{"compound": "α-O", "space_group": "C2/m", "system": "at 6 GPa", "method": "rev-vdW-DF2", "lowest optical phonon at the zone centre (negative if imaginary) [cm⁻¹]": 59.76}
{"compound": "Fr2Mn2BrCl5", "space_group": "Amm2", "system": "+0.8% uniaxial strain along [100]", "method": "DFT-HSE06", "remark": "not the ground state", "lowest optical phonon at the zone centre (negative if imaginary) [cm⁻¹]": 18.33}